Calculated properties

Task: estimate the r²SCAN result for Sc4As3Se (space group P-6m2).
Answer: unit-cell volume 166.0 Å³ and number of atoms in the cell 8

Q: What does r²SCAN give for YWB4 (space group P6/mmm)?
A: The unit cell volume (6 atoms) is 60.21 Å³.

Q: What does HSE06+D3 give for Nb2WO6(SeO4)2 (space group C2)?
A: The conventional cell volume (38 atoms) is 541.5 Å³.

Q: What does r2SCAN+rVV10 give for Bi2Sb3P3 (space group P-1)?
A: The volume of the unit cell (32 atoms) is 936.3 Å³.

Task: estimate the r²SCAN result for YPd5Al2 (space group I4/mmm).
Answer: conventional cell volume 251.4 Å³ and number of formula units Z 2

Task: estimate the PET-OMat-S (machine-learned potential) result for Nb16CuPt (space group Cmmm).
Answer: unit cell volume (36 atoms) 642.7 Å³

Q: What does r²SCAN give for Pt2Cu (space group P-3m1)?
A: The cell volume V is 42.60 Å³ and the number of formula units Z is 1.

Task: estimate the r2SCAN+SOC result for Ru7Al (space group P-6m2).
Answer: volume of the unit cell 108.4 Å³ and number of formula units Z 1

Task: estimate the PBEsol result for LiRe2Al (space group P4mm).
Answer: conventional cell volume (Z = 1) 55.08 Å³ and volume per atom 13.77 Å³

Task: estimate the r2SCAN+rVV10 result for half-Heusler ZrPtSn.
Answer: unit-cell volume 256.9 Å³, number of formula units Z 4 and volume per atom 21.41 Å³

Task: estimate the r²SCAN result for La5Cu4GaAl15 (space group P1).
Answer: unit cell volume 495.2 Å³ and number of formula units Z 1

Q: What does r²SCAN give for Ba2STe (space group R3m)?
A: The volume of the conventional unit cell (hexagonal axes) is 610.0 Å³ and the number of atoms in the cell is 12.

Task: estimate the r2SCAN+D4 result for Pt4SeS3 (space group P-4m2).
Answer: unit-cell volume 153.4 Å³, number of formula units Z 1 and volume per atom 19.18 Å³

Q: What does r²SCAN give for Nb2CN (space group Cmc21)?
A: The unit cell volume is 178.9 Å³ and the number of atoms in the cell is 16.

Q: What does PBEsol give for SrAuP (space group P-6m2)?
A: The unit cell volume (Z = 3) is 202.2 Å³.

Q: What does r²SCAN give for NiMnFeS4 (space group Imma)?
A: The unit cell volume (Z = 4) is 475.7 Å³.

Task: estimate the r2SCAN+rVV10 result for CsNaWCl6 (space group P312).
Answer: unit cell volume (9 atoms) 294.1 Å³ and volume per atom 32.68 Å³

Q: What does r²SCAN give for iron distannide (FeSn2) (space group Fddd)?
A: The cell volume V (Z = 16) is 945.4 Å³ and the volume per atom is 19.70 Å³.

Q: What does PBEsol give for CdHgSe2 (space group P3m1)?
A: The volume of the unit cell is 343.2 Å³, the number of atoms in the cell is 12 and the volume per atom is 28.60 Å³.

Task: estimate the r²SCAN result for ScCu5 (space group F-43m).
Answer: cell volume V (24 atoms) 316.5 Å³ and volume per atom 13.19 Å³

Task: estimate the PET-OMAD-S (machine-learned potential) result for tetragonal perovskite cesium strontium chloride.
Answer: cell volume 342.2 Å³ and number of atoms in the cell 10

Q: What does PET-OMat-S (machine-learned potential) give for Ti4CoSn (space group P4/mcc)?
A: The cell volume is 206.4 Å³ and the number of atoms in the cell is 12.

Q: What does r²SCAN give for KBrF2 (space group C2/m)?
A: The cell volume V (8 atoms) is 191.0 Å³ and the volume per atom is 23.87 Å³.

Q: What does rVV10 give for CsOH (space group Cmc21)?
A: The volume of the unit cell (Z = 4) is 220.8 Å³.

Task: estimate the MACE-MPA-0 (machine-learned potential) result for Rb2SrZn2Se3S (space group Cm).
Answer: cell volume (18 atoms) 539.3 Å³

Task: estimate the HSE06 result for LaCuZnGa2 (space group I-4m2).
Answer: unit cell volume (Z = 2) 193.0 Å³

Task: estimate the r²SCAN result for Ag3Cr2O8 (space group Cmce).
Answer: unit-cell volume 699.4 Å³, number of formula units Z 4 and volume per atom 13.45 Å³

Task: estimate the PBEsol result for ScAgSn (space group F-43m).
Answer: unit cell volume (12 atoms) 265.3 Å³

Task: estimate the MACE-MPA-0 (machine-learned potential) result for CaNi3ZnAl (space group P2/m).
Answer: unit cell volume 90.98 Å³ and number of formula units Z 1

Q: What does MACE-MPA-0 (machine-learned potential) give for K4Ba4As3P (space group P-43m)?
A: The cell volume V is 466.3 Å³ and the number of formula units Z is 1.

Q: What does r2SCAN+rVV10 give for Cs3Rb3Sr4Nb2O12 (space group C2/m)?
A: The unit-cell volume (48 atoms) is 856.3 Å³.

Q: What does PBEsol give for CuBiS2 (space group Pnma)?
A: The cell volume V is 339.5 Å³ and the number of formula units Z is 4.